DFT-r2SCAN predicts that Na$_{5}$Nd$_{4}$Si$_{4}$O$_{16}$F (space group I-4) (remark: signs depend on the cell's orientation) has a second-harmonic coefficient (d31) of -0.29 pm/V and a second-harmonic coefficient (d14) of 0.01 pm/V. DFT-r2SCAN predicts that HgBeTe₂ (space group No. 122) (remark: signs depend on the cell's orientation) has a second-harmonic coefficient (d14) of 94.3 pm/V. DFT-r2SCAN predicts that Sr7H12Br2 (space group P-6) (remark: signs depend on the cell's orientation) has a second-harmonic coefficient (d11) of 0.53 pm/V and a second-harmonic coefficient (d22) of 0.44 pm/V. DFT-r2SCAN predicts that AgCu2PS4 (space group Pmn21) (remark: signs depend on the cell's orientation) has a second-harmonic coefficient (d33) of -21.2 pm/V, a second-harmonic coefficient (d32) of 15.2 pm/V and a second-harmonic coefficient (d31) of 7.99 pm/V. DFT-r2SCAN gives Zn$_{2}$GeSiAs$_{4}$ (space group I-4) (remark: signs depend on the cell's orientation) a second-harmonic coefficient (d14) of 144 pm/V and a second-harmonic coefficient (d31) of -8.73 pm/V. DFT-r2SCAN predicts that Hf$_{2}$ZrNi$_{4}$Sb$_{4}$ (space group I-42m) (remark: signs depend on the cell's orientation) has a second-harmonic coefficient (d14) of -121 pm/V. DFT-r2SCAN gives Mg$_{2}$TiSnO$_{6}$ (space group R3) (remark: signs depend on the cell's orientation) a second-harmonic coefficient (d33) of -8.35 pm/V, a second-harmonic coefficient (d22) of 1.93 pm/V, a second-harmonic coefficient (d11) of 1.80 pm/V and a second-harmonic coefficient (d31) of -0.90 pm/V. DFT-r2SCAN predicts that Ca2InAlO5 (space group Cmc21) (remark: signs depend on the cell's orientation) has a second-harmonic coefficient (d32) of 0.87 pm/V, a second-harmonic coefficient (d31) of -0.73 pm/V and a second-harmonic coefficient (d33) of -0.32 pm/V. DFT-r2SCAN predicts that h-LiBH$_{4}$ (remark: signs depend on the cell's orientation) has a second-harmonic coefficient (d31) of 0.10 pm/V and a second-harmonic coefficient (d33) of -0.06 pm/V. DFT-r2SCAN gives SrLaGaO4 (space group I4mm) (remark: signs depend on the cell's orientation) a second-harmonic coefficient (d31) of -1.89 pm/V and a second-harmonic coefficient (d33) of 1.86 pm/V. DFT-r2SCAN gives BaCO$_{3}$ (space group R3m) (remark: signs depend on the cell's orientation) a second-harmonic coefficient (d22) of 3.46 pm/V, a second-harmonic coefficient (d33) of -1.15 pm/V and a second-harmonic coefficient (d31) of 0.49 pm/V. DFT-r2SCAN predicts that CaAl$_{12}$O$_{19}$ (space group P6$_{3}$mc) (remark: signs depend on the cell's orientation) has a second-harmonic coefficient (d31) of 0.10 pm/V and a second-harmonic coefficient (d33) of -0.06 pm/V. DFT-r2SCAN gives TiOF$_{2}$ (space group C222$_{1}$) (remark: signs depend on the cell's orientation) a second-harmonic coefficient (d14) of -0.30 pm/V. DFT-r2SCAN gives ordered Ga$_{0.5}$Al$_{0.5}$Sb (space group P-4m2) (remark: signs depend on the cell's orientation) a second-harmonic coefficient (d31) of -160 pm/V. DFT-r2SCAN predicts that SrHfSi₂O₇ (space group No. 5) (remark: signs depend on the cell's orientation) has a second-harmonic coefficient (d22) of -1.23 pm/V, a second-harmonic coefficient (d14) of -0.98 pm/V, a second-harmonic coefficient (d23) of 0.52 pm/V and a second-harmonic coefficient (d16) of 0.18 pm/V. DFT-r2SCAN predicts that wurtzite MgSe (remark: signs depend on the cell's orientation) has a second-harmonic coefficient (d31) of -1.53 pm/V and a second-harmonic coefficient (d33) of 1.35 pm/V.